First-principles data

Within DFT (PBEsol), HfZr3N4 (Pm-3m) is found to have a unit-cell volume of 93.50 Å³ and a number of formula units Z of 1. Within hybrid DFT (HSE06), tetragonal MnRu4Si3 (I4/mmm, No. 139) is found to have a unit-cell volume (Z = 2) of 199.9 Å³ and a volume per atom of 12.49 Å³. cubic scandium fluoride (Fm-3m, No. 225) was studied in DFT-LDA, where its unit-cell volume (16 atoms) equals 138.8 Å³. orthorhombic VRuO4 (Cmmm, No. 65) was studied in mBEEF, where its unit-cell volume equals 120.4 Å³ and its number of formula units Z equals 2. tetragonal perovskite potassium niobate was studied in SevenNet-l3i5+D3(BJ) (machine-learned potential), where its unit-cell volume (Z = 1) equals 66.59 Å³ and its volume per atom equals 13.32 Å³. Within rVV10, trigonal HfW3Se5Te3 (P3m1, No. 156) is found to have a unit-cell volume (12 atoms) of 290.9 Å³. hexagonal CaCu3Ga2 (P6/mmm, No. 191) was studied in DFT (r2SCAN), where its unit-cell volume (Z = 1) equals 95.52 Å³ and its volume per atom equals 15.92 Å³. Within DFT (r2SCAN), tetragonal Mn4Rh (I4/m, No. 87) is found to have a unit-cell volume of 140.9 Å³ and a number of formula units Z of 2. orthorhombic AgC4P3 (Ima2, No. 46) was studied in rev-vdW-DF2, where its unit-cell volume equals 638.2 Å³ and its number of formula units Z equals 4. Within DFT (r2SCAN), cubic titanium diselenide (Fd-3m, No. 227) is found to have a unit-cell volume of 1084 Å³, a number of atoms in the cell of 48 and a volume per atom of 22.58 Å³. Within r²SCAN+rVV10, monoclinic Ni5V2O10F2 (C2, No. 5) is found to have a unit-cell volume of 402.4 Å³, a number of atoms in the cell of 38 and a volume per atom of 10.59 Å³. trigonal InGaSb2 (P3m1, No. 156) was studied in MACE-MPA-0 (machine-learned potential), where its unit-cell volume (4 atoms) equals 131.6 Å³.